Calculated properties

Mg4NiRh5 in P4/mmm
functional: r²SCAN
minimum Ni–Rh interatomic distance: 2.56 angstrom
minimum Mg–Rh interatomic distance: 2.66 angstrom

cesium lithium sulfate in Pnma
functional: r²SCAN
minimum S–O interatomic distance: 1.47 angstrom
minimum Li–O interatomic distance: 1.89 angstrom
minimum Cs–O interatomic distance: 3.20 angstrom

Ba2Sr6RhIn in Fm-3m
functional: r²SCAN
minimum Sr–Rh interatomic distance: 2.96 angstrom
minimum Sr–In interatomic distance: 3.37 angstrom
minimum Ba–Sr interatomic distance: 4.48 angstrom

ordered W0.75Mo0.25Te2 in P-6m2
functional: r2SCAN+rVV10
minimum Mo–Te interatomic distance: 2.72 angstrom
minimum W–Te interatomic distance: 2.72 angstrom

C13H17BCl2N2 in Cc
functional: r2SCAN+rVV10
minimum C–H interatomic distance: 1.08 angstrom
minimum C–N interatomic distance: 1.35 angstrom
shortest C–C bond length: 1.36 angstrom
minimum C–B interatomic distance: 1.60 angstrom
minimum B–Cl interatomic distance: 1.92 angstrom

WMo2Se2S4 in P3m1
functional: r2SCAN+rVV10
minimum Mo–S interatomic distance: 2.41 angstrom
minimum W–S interatomic distance: 2.42 angstrom
minimum Mo–Se interatomic distance: 2.51 angstrom

Y4MgAg2Au in R-3m
functional: r²SCAN
minimum Y–Au interatomic distance: 3.00 angstrom
minimum Y–Ag interatomic distance: 3.04 angstrom
minimum Y–Mg interatomic distance: 3.23 angstrom

Ca4Ag5Si3 in Cm
functional: r²SCAN
shortest Si–Si bond length: 2.51 angstrom
minimum Ag–Si interatomic distance: 2.57 angstrom
minimum Ca–Ag interatomic distance: 3.06 angstrom
minimum Ca–Si interatomic distance: 3.07 angstrom

Ba2Mg3Pt2 in C2/m
functional: r²SCAN
minimum Mg–Pt interatomic distance: 2.73 angstrom
minimum Ba–Pt interatomic distance: 3.30 angstrom

SrNi2Ga5 in Immm
functional: r²SCAN
minimum Ni–Ga interatomic distance: 2.27 angstrom
minimum Sr–Ni interatomic distance: 3.33 angstrom

LaY5Mg6 in Cmmm
functional: r²SCAN
minimum Y–Mg interatomic distance: 3.26 angstrom
minimum La–Mg interatomic distance: 3.35 angstrom

Ba2SrTi2O7 in I4/mmm
functional: r²SCAN
minimum Ti–O interatomic distance: 1.96 angstrom
minimum Sr–O interatomic distance: 2.76 angstrom
minimum Ba–O interatomic distance: 2.78 angstrom

YSbS in P4/nmm
functional: r²SCAN
minimum Y–S interatomic distance: 2.75 angstrom
shortest Sb–Sb bond length: 2.88 angstrom

Ba2ScTeO6 in Fm-3m
functional: r²SCAN
minimum Te–O interatomic distance: 2.06 angstrom
minimum Sc–O interatomic distance: 2.11 angstrom
minimum Ba–O interatomic distance: 2.94 angstrom

LiPaNpO6 in P-31c
functional: r²SCAN
minimum Np–O interatomic distance: 2.06 angstrom
minimum Li–O interatomic distance: 2.15 angstrom
minimum Pa–O interatomic distance: 2.19 angstrom

Co6Ga5Al in Cmmm
functional: r²SCAN
minimum Co–Ga interatomic distance: 2.46 angstrom
minimum Co–Al interatomic distance: 2.47 angstrom

SrPd5As2 in Immm
functional: r²SCAN
minimum Pd–As interatomic distance: 2.40 angstrom
minimum Sr–As interatomic distance: 3.22 angstrom

LaHfAu2Ga2 in P-6m2
functional: r²SCAN
minimum Au–Ga interatomic distance: 2.56 angstrom
minimum Hf–Au interatomic distance: 2.96 angstrom
minimum La–Ga interatomic distance: 3.37 angstrom

La2Sc2Si2C in I4/mmm
functional: r²SCAN
minimum Sc–C interatomic distance: 2.24 angstrom
minimum La–C interatomic distance: 2.62 angstrom
minimum Sc–Si interatomic distance: 2.98 angstrom

In2SnGeTe4 in P2/m
functional: r2SCAN+rVV10
minimum Ge–Te interatomic distance: 3.01 angstrom
minimum In–Te interatomic distance: 3.06 angstrom
minimum Sn–Te interatomic distance: 3.11 angstrom

K2Rh2USe6 in C2/m
functional: r2SCAN+rVV10
minimum Rh–Se interatomic distance: 2.52 angstrom
minimum U–Se interatomic distance: 2.81 angstrom
minimum K–Se interatomic distance: 3.23 angstrom

Mg2VCl6 in C2/m
functional: r2SCAN+U+rVV10
minimum V–Cl interatomic distance: 2.49 angstrom
minimum Mg–Cl interatomic distance: 2.50 angstrom

SrCu6Al6 in Immm
functional: r²SCAN
shortest Cu–Cu bond length: 2.51 angstrom
minimum Cu–Al interatomic distance: 2.53 angstrom
shortest Al–Al bond length: 2.60 angstrom
minimum Sr–Al interatomic distance: 3.03 angstrom

LiBrO3 in P2_1
functional: r2SCAN+rVV10
minimum Br–O interatomic distance: 1.64 angstrom
minimum Li–O interatomic distance: 1.90 angstrom